{"compound": "monoclinic Li3AsSSe3", "space_group": "#9", "method": "mBEEF", "remark": "doubtful: it includes the strain energy of another functional's geometry", "ΔE relative to the Cm ordered structure (50% unlike pairs) [meV per atom]": 214.4}